Simulation summary

triclinic C17H16Cl2N2 [P-1]; r2SCAN+rVV10; energy above the convex hull 267 meV per atom; energy of cohesion 4.91 eV/atom; calculated density 1.42 g/cm^3